First-principles data

When Ca2NiRuSi2 (#115) is calculated with DFT-r2SCAN, the ⟨V_Bader⟩(Ca) is 15.0 Å^3, the ⟨V_Bader⟩(Ni) is 14.3 Å^3, the ⟨V_Bader⟩(Ru) is 20.4 Å^3 and the ⟨V_Bader⟩(Si) is 24.5 Å^3.

When Ir7Zn5B3 (#51) is calculated with DFT-r2SCAN, the ⟨V_Bader⟩(Ir) is 16.8 Å^3, the ⟨V_Bader⟩(Zn) is 10.3 Å^3 and the ⟨V_Bader⟩(B) is 6.0 Å^3.

We ran r2SCAN+rVV10 on C11H7ClN4O (#2) and found that its ⟨V_Bader⟩(C) is 8.8 Å^3, its ⟨V_Bader⟩(H) is 5.9 Å^3, its ⟨V_Bader⟩(O) is 17.4 Å^3, its ⟨V_Bader⟩(N) is 16.6 Å^3 and its ⟨V_Bader⟩(Cl) is 28.5 Å^3.

We ran r2SCAN+U on Mn2Fe3Sn(PO4)6 (P1) and found that its ⟨V_Bader⟩(Mn) is 10.6 Å^3, its ⟨V_Bader⟩(Fe) is 7.6 Å^3, its ⟨V_Bader⟩(Sn) is 9.5 Å^3, its ⟨V_Bader⟩(P) is 2.8 Å^3 and its ⟨V_Bader⟩(O) is 15.4 Å^3.

We ran DFT-r2SCAN on Ca2MgIr2 (Immm) and found that its ⟨V_Bader⟩(Ca) is 14.1 Å^3, its ⟨V_Bader⟩(Mg) is 7.8 Å^3 and its ⟨V_Bader⟩(Ir) is 35.7 Å^3.

When Y4NCl6 (#55) is calculated with r2SCAN+rVV10, the ⟨V_Bader⟩(Y) is 15.0 Å^3, the ⟨V_Bader⟩(N) is 17.4 Å^3 and the ⟨V_Bader⟩(Cl) is 30.0 Å^3.

When TlBrF2 (C2/m) is calculated with r2SCAN+rVV10, the ⟨V_Bader⟩(Tl) is 17.1 Å^3, the ⟨V_Bader⟩(Br) is 34.0 Å^3 and the ⟨V_Bader⟩(F) is 16.3 Å^3.

We ran DFT-r2SCAN on MnTiSe3 (C2/m) and found that its ⟨V_Bader⟩(Mn) is 12.0 Å^3, its ⟨V_Bader⟩(Ti) is 9.8 Å^3 and its ⟨V_Bader⟩(Se) is 29.9 Å^3.

When La4Ni3Au (#25) is calculated with DFT-r2SCAN, the ⟨V_Bader⟩(La) is 24.1 Å^3, the ⟨V_Bader⟩(Ni) is 22.2 Å^3 and the ⟨V_Bader⟩(Au) is 29.5 Å^3.

We ran DFT-r2SCAN on TaCoNi2 (Pmmn) and found that its ⟨V_Bader⟩(Ta) is 12.7 Å^3, its ⟨V_Bader⟩(Co) is 11.7 Å^3 and its ⟨V_Bader⟩(Ni) is 12.0 Å^3.

We ran DFT-r2SCAN on La2SiO4(CO3) (#2) and found that its ⟨V_Bader⟩(La) is 17.9 Å^3, its ⟨V_Bader⟩(Si) is 2.9 Å^3, its ⟨V_Bader⟩(C) is 2.8 Å^3 and its ⟨V_Bader⟩(O) is 14.3 Å^3.

We ran r2SCAN+U on Mn2O3F (#38) and found that its ⟨V_Bader⟩(Mn) is 7.3 Å^3, its ⟨V_Bader⟩(O) is 12.0 Å^3 and its ⟨V_Bader⟩(F) is 11.6 Å^3.